Within r²SCAN+rVV10, Bi2SnSc6Te3 in #12 is found to have an energy above hull of 30 meV/atom, a cohesive energy of 4.53 eV/atom, a states at Fermi level of 0.39 per eV per atom, an unenhanced Sommerfeld coefficient of 11.0 mJ/(mol K²), a density of 6.37 g/cm³ and a formation energy with spin-orbit coupling of -1.071 eV/atom.
Mg6RuTe2 in P-62m was studied in DFT-r2SCAN, where its energy above hull equals 119 meV/atom, its cohesive energy equals 2.74 eV/atom, its states at Fermi level equals 0.19 per eV per atom, its unenhanced Sommerfeld coefficient equals 4.05 mJ/(mol K²), its density equals 4.10 g/cm³ and its formation energy with spin-orbit coupling equals -0.387 eV/atom.
Within DFT-r2SCAN, Pt8In2As in P4/mmm is found to have an energy above hull of 0.0 meV/atom, a cohesive energy of 5.24 eV/atom, a states at Fermi level of 0.49 per eV per atom, an unenhanced Sommerfeld coefficient of 12.9 mJ/(mol K²), a density of 17.24 g/cm³ and a formation energy with spin-orbit coupling of -0.376 eV/atom.
Within DFT-r2SCAN, ZrHfCSe in #187 is found to have an energy above hull of 0.0 meV/atom, a cohesive energy of 6.90 eV/atom, a states at Fermi level of 0.16 per eV per atom, an unenhanced Sommerfeld coefficient of 1.48 mJ/(mol K²), a density of 9.26 g/cm³ and a formation energy with spin-orbit coupling of -1.349 eV/atom.
Within DFT-r2SCAN, PdCoZr6 in #139 is found to have an energy above hull of 50 meV/atom, a cohesive energy of 5.58 eV/atom, a states at Fermi level of 0.83 per eV per atom, an unenhanced Sommerfeld coefficient of 15.60 mJ/(mol K²) and a density of 7.26 g/cm³.
Within DFT-r2SCAN, Cu3Ba in #59 is found to have an energy above hull of 13 meV/atom, a cohesive energy of 3.44 eV/atom, a states at Fermi level of 0.40 per eV per atom, an unenhanced Sommerfeld coefficient of 3.80 mJ/(mol K²) and a density of 6.40 g/cm³.
Within DFT-r2SCAN, FeCo3Ga4 in P4/mmm is found to have an energy above hull of 81 meV/atom, a cohesive energy of 3.91 eV/atom, a states at Fermi level of 0.21 per eV per atom, an unenhanced Sommerfeld coefficient of 3.92 mJ/(mol K²) and a density of 8.88 g/cm³.
Sc10Sn3Te3 in P-62m was studied in DFT-r2SCAN, where its energy above hull equals 36 meV/atom, its cohesive energy equals 4.41 eV/atom, its states at Fermi level equals 0.52 per eV per atom, its unenhanced Sommerfeld coefficient equals 19.7 mJ/(mol K²), its density equals 5.35 g/cm³ and its formation energy with spin-orbit coupling equals -0.854 eV/atom.
Within DFT-r2SCAN, V12MoAu3 in Pmmm is found to have an energy above hull of 22 meV/atom, a cohesive energy of 4.59 eV/atom, a states at Fermi level of 1.09 per eV per atom, an unenhanced Sommerfeld coefficient of 41.0 mJ/(mol K²), a density of 9.44 g/cm³ and a formation energy with spin-orbit coupling of -0.120 eV/atom.
Within r²SCAN+rVV10, TaBa2Se2S2 in #139 is found to have an energy above hull of 16 meV/atom, a cohesive energy of 5.37 eV/atom, a states at Fermi level of 0.26 per eV per atom, an unenhanced Sommerfeld coefficient of 4.27 mJ/(mol K²), a density of 5.96 g/cm³ and a formation energy with spin-orbit coupling of -1.895 eV/atom.
Within DFT-r2SCAN, CuAs2O6 in #136 is found to have an energy above hull of 96 meV/atom, a cohesive energy of 4.03 eV/atom, a states at Fermi level of 0.10 per eV per atom, an unenhanced Sommerfeld coefficient of 2.25 mJ/(mol K²) and a density of 5.95 g/cm³.
In4PdBa in #63 was studied in DFT-r2SCAN, where its energy above hull equals 28 meV/atom, its cohesive energy equals 3.18 eV/atom, its states at Fermi level equals 0.38 per eV per atom, its unenhanced Sommerfeld coefficient equals 5.40 mJ/(mol K²) and its density equals 7.47 g/cm³.